Crystal  Space group  Theory  Result
Ni-Al compound NiAl  Pmmn, orthorhombic  PBE  volume of the unit cell (4 atoms) 50.50 Å³
Al3B5N5Sb3  P3m1, trigonal  r²SCAN+rVV10  volume of the unit cell (Z = 1) 192.9 Å³
Sc2PtAuSiSb  R3m, rhombohedral  r2SCAN  volume of the unit cell (hexagonal axes, 18 atoms) 368.8 Å³
zinc-blende BP  F-43m  GFN1-xTB (tight binding)  volume of the unit cell 95.75 Å³; number of atoms in the cell 8
K2CuFe(CN)6  C2/m, monoclinic  r2SCAN  volume of the unit cell 499.8 Å³; number of formula units Z 2; volume per atom 15.62 Å³
Ga2Te3  I41md  PBEsol  volume of the unit cell 688.8 Å³; number of formula units Z 4
copper silver chloride CuAgCl2  P-4m2, tetragonal  PBEsol  volume of the unit cell (Z = 1) 86.28 Å³; volume per atom 21.57 Å³
LiBa3Tc2O9  P-3m1  r2SCAN  volume of the unit cell 198.0 Å³; number of formula units Z 1
samarium copper oxide SmCuO2  R-3m, rhombohedral  r²SCAN+U+rVV10  volume of the unit cell (hexagonal axes) 196.3 Å³; number of formula units Z 3
indium gallium arsenide InGa3As4  Cm, monoclinic  PET-OMAD-S (machine-learned potential)  volume of the unit cell 384.8 Å³; number of formula units Z 2; volume per atom 24.05 Å³
Mg2FeScMo2O8  Pmma, orthorhombic  HSE06  volume of the unit cell 314.7 Å³; number of atoms in the cell 28
europium cadmium silicide EuCdSi  P63mc, hexagonal  r2SCAN  volume of the unit cell 143.6 Å³; number of atoms in the cell 6
Co-Cu-Al compound CoCuAl  P3m1, trigonal  PBEsol  volume of the unit cell 35.82 Å³; number of formula units Z 1
Ge3Si3C2  Pmm2, orthorhombic  PBEsol  volume of the unit cell 125.9 Å³; number of formula units Z 1
Zn2SeTe  P3m1, trigonal  PBE  volume of the unit cell 106.2 Å³; number of formula units Z 1
Pt-Pd compound Pt2Pd  I4/mmm, tetragonal  r²SCAN+D3(BJ)-ATM  volume of the unit cell 90.21 Å³; number of atoms in the cell 6; volume per atom 15.04 Å³